Calculated properties

compound & symmetry & functional & energy of mixing from CdSe and CdS in the P63mc structure [meV/atom] \\
\hline
Cd$_{2}$SeS & Cm, No. 8 & Stillinger-Weber (force field) & 5.616 \\